First-principles data

formula  space group  case  theory  result
K$_{2}$ZnGeCl$_{6}$  R3  biaxially strained by +3% in the (10$\bar{1}$0) plane, cell otherwise fixed  hybrid DFT (HSE06)  lowest zone-center optical phonon frequency (negative if imaginary) 33.59 1/cm
Au$_{4}$Ag$_{5}$InSn$_{2}$  P3m1  neutral gold vacancy ($\mathrm{V_{Au}}$) (site 1 of 4), 48-atom host supercell  vdW-DF-cx  electronic density of states near the Fermi level (within about 0.4 eV) 0.310 states/eV per atom
V$_{2}$SbS  R3m  -  optB86b-vdW  formation energy per atom -0.4 eV/atom
AgCuAl2O4  P-6m2  interstitial H, in the growth that favours it most  r²SCAN with HSE06 band edges  formation energy at the VBM for charge state 0 2.03 eV; formation energy at the VBM for charge state -1 4.28 eV